First-principles data

Q: What does r²SCAN give for GdRhTe in F-43m, cubic?
A: The other spins edge below the valence band top is 0.22 eV and the other spins edge above the conduction band bottom is 0.34 eV.

Task: estimate the r2SCAN+U result for Mg4Mo2O9 in C2/c, monoclinic.
Answer: other spins edge below the valence band top 1.91 eV and other spins edge above the conduction band bottom 0.51 eV

Q: What does r2SCAN+U give for BaMnF5 in P212121, orthorhombic?
A: The other spins edge below the valence band top is 2.38 eV and the other spins edge above the conduction band bottom is 1.92 eV.

Task: estimate the r²SCAN result for CeRhTe in F-43m.
Answer: other spins edge below the valence band top 0.57 eV and other spins edge above the conduction band bottom 0.01 eV

Q: What does r2SCAN+U give for MnNpBr5 in C2/c, monoclinic?
A: The other spins edge below the valence band top is 1.40 eV and the other spins edge above the conduction band bottom is 0.66 eV.

Task: estimate the r2SCAN+U result for Fe-langasite Sr3Fe3TaSi2O14.
Answer: other spins edge below the valence band top 0.27 eV and other spins edge above the conduction band bottom 0.11 eV

Task: estimate the r²SCAN result for AcIrF7 in P21.
Answer: other spins edge below the valence band top 0.26 eV and other spins edge above the conduction band bottom 2.52 eV

Task: estimate the r2SCAN+U+rVV10 result for Tl2BaMnCl6 in P21/c, monoclinic.
Answer: other spins edge below the valence band top 0.34 eV and other spins edge above the conduction band bottom 0.11 eV

Task: estimate the r2SCAN+rVV10 result for Cs3Ce3ThSe8 in R-3m, rhombohedral.
Answer: other spins edge below the valence band top 0.02 eV and other spins edge above the conduction band bottom 0.03 eV

Q: What does r²SCAN give for Cs3GdF6 in I4/m, tetragonal?
A: The other spins edge below the valence band top is 0.79 eV and the other spins edge above the conduction band bottom is 0.05 eV.

Q: What does r2SCAN+rVV10 give for Rb2EuI4 in Pbam, orthorhombic?
A: The other spins edge below the valence band top is 2.69 eV and the other spins edge above the conduction band bottom is 0.26 eV.

Q: What does r2SCAN+U give for YPuO4 in P4/mmm?
A: The other spins edge below the valence band top is 0.08 eV and the other spins edge above the conduction band bottom is 1.26 eV.